DFT results

At the r²SCAN+rVV10 level, V2O5 in P2_1/c shows a m* of holes at 32° from the normal to (001) of 2.6 m₀, a hole effective mass m_h* at 32° from [100] of 10 m₀ and an effective hole mass parallel to b of 11 m₀.